Ba2Pb (Pnma) / r2SCAN meta-GGA / b-axis electron effective mass 0.16 mₑ / electron effective mass along [100] 0.52 mₑ / conduction-band effective mass along c 0.69 mₑ
Br4Cs2I2Pt (I4/mmm) / r2SCAN+rVV10 / electron eff. mass (ab plane) 0.62 mₑ / conduction-band effective mass along c 0.27 mₑ
K2Ni2NpS4 (C2/m) / r2SCAN meta-GGA / b-axis electron effective mass 1.8 mₑ / me* at 10° from the (100) plane normal 3.6 mₑ / electron effective mass at 10° from the c axis 11 mₑ
M-ytterbium orthotantalate / r2SCAN meta-GGA / electron effective mass at 4° from the c axis 20 mₑ
C7H8N2O2 (P-1) / r2SCAN+rVV10 / electron effective mass along [100] 2.9 mₑ / electron m* at 7° relative to [111] 12 mₑ
Cl8Li5V (Cmmm) / r2SCAN+U / electron effective mass along [100] 5.1 mₑ
CaF8LiPu (C2) / r2SCAN meta-GGA / me* at 12° from the (100) plane normal 19 mₑ
CaPRbSe4 (P2_1/m) / r2SCAN+rVV10 / b-axis electron effective mass 0.45 mₑ / me* (7° from c*) 0.82 mₑ / me* at 7° from a 1.1 mₑ
Ti3TaO8 (P1) / r2SCAN+U / me* at 4° from the (100) plane normal 3.0 mₑ / electron effective mass m* along a direction tilted 4° from the reciprocal axis b* 20 mₑ / electron effective mass at 5° from the c axis 24 mₑ
H5K3Mn (I4/mcm) / r2SCAN meta-GGA / electron eff. mass (ab plane) 4.7 mₑ / conduction-band effective mass along c 3.7 mₑ
Zn(HSeO3)2·2H2O (P2_1/c) / r2SCAN+rVV10 / conduction-band effective mass along c 1.1 mₑ / b-axis electron effective mass 4.2 mₑ / effective electron mass along a* 4.4 mₑ
Br3Ga2Na (I4/mmm) / r2SCAN+rVV10 / electron eff. mass (ab plane) 0.29 mₑ / conduction-band effective mass along c 0.57 mₑ
KVO2(SO4)·3H2O (P21) / r2SCAN meta-GGA / me* at 2° from a 2.3 mₑ / b-axis electron effective mass 19 mₑ / me* (2° from c*) 46 mₑ
Rb2NaAsCl6 (I4/m) / r2SCAN+rVV10 / electron eff. mass (ab plane) 0.83 mₑ / conduction-band effective mass along c 0.63 mₑ
HgKS2Tl (P2/c) / r2SCAN+rVV10 / b-axis electron effective mass 0.35 mₑ / me* (15° from c*) 0.38 mₑ / me* at 15° from a 1.2 mₑ
AgBr6CsTc (P312) / r2SCAN+rVV10 / electron eff. mass (ab plane) 4.5 mₑ
CCl5Pr3 (C2/c) / r2SCAN+rVV10 / b-axis electron effective mass 2.1 mₑ / me* (14° from c*) 4.9 mₑ / me* at 14° from a 10 mₑ
Li2O3Pd (C2/m) / r2SCAN meta-GGA / electron m* at 10° relative to [101] 0.93 mₑ / b-axis electron effective mass 1.4 mₑ / electron m* at 10° relative to [10−1] 3.3 mₑ
CeN2Zn (R-3m) / r2SCAN meta-GGA / electron eff. mass (ab plane) 7.1 mₑ / conduction-band effective mass along c 3.4 mₑ
(pentafluorophenyl)silver(I) (Cmcm) / r2SCAN+rVV10 / conduction-band effective mass along c 0.81 mₑ / b-axis electron effective mass 2.4 mₑ / electron effective mass along [100] 8.6 mₑ
Li3PmS6Sc2 (C2/m) / r2SCAN meta-GGA / b-axis electron effective mass 0.53 mₑ / me* at 2° from the (100) plane normal 0.58 mₑ / electron effective mass at 2° from the c axis 0.76 mₑ
BaCaSr2Te4 (P2/m) / r2SCAN+rVV10 / electron m* at 3° relative to [101] 0.36 mₑ / b-axis electron effective mass 0.37 mₑ / electron m* at 3° relative to [10−1] 0.40 mₑ
AuInTe2 (P-1) / r2SCAN+rVV10 / electron m* at 16° relative to [11−1] 0.13 mₑ / me* at 23° from a 0.25 mₑ / electron m* at 9° relative to [111] 0.56 mₑ
Na3S6Sc2Y (C2/m) / r2SCAN meta-GGA / b-axis electron effective mass 0.61 mₑ / me* at 7° from a 0.66 mₑ / me* (7° from c*) 1.0 mₑ
Ag3Br2F6Hg (C2/m) / r2SCAN meta-GGA / electron m* at 21° relative to [101] 0.50 mₑ / b-axis electron effective mass 1.1 mₑ / electron m* at 23° relative to [10−1] 17 mₑ
C14H14AgN5O3 (P2/c) / r2SCAN+rVV10 / me* at 5° from the (100) plane normal 2.0 mₑ / electron effective mass at 5° from the c axis 16 mₑ
Ag2Br8Ge3 (C2/m) / r2SCAN+rVV10 / b-axis electron effective mass 0.33 mₑ / electron effective mass along [100] 0.35 mₑ / electron effective mass perpendicular to the ab plane 1.2 mₑ
Tl2BrF3 (C2/m) / r2SCAN+rVV10 / electron m* at 13° relative to [10−1] 0.55 mₑ / b-axis electron effective mass 0.70 mₑ / me* at 28° from the (100) plane normal 0.75 mₑ
CsMnO8Sn3 (P1) / r2SCAN+U / me* at 17° from the (100) plane normal 0.34 mₑ / electron m* at 13° relative to [11−1] 0.37 mₑ / electron m* at 8° relative to [111] 0.50 mₑ
Ba2PuHfO6 (R-3) / r2SCAN meta-GGA / electron eff. mass (ab plane) 40 mₑ
stannite copper cadmium germanium selenide (I-42m) / r2SCAN meta-GGA / electron eff. mass (ab plane) 0.055 mₑ / conduction-band effective mass along c 0.044 mₑ
Ge4In2Ir4Sr (I-42m) / r2SCAN meta-GGA / electron eff. mass (ab plane) 0.78 mₑ / conduction-band effective mass along c 1.6 mₑ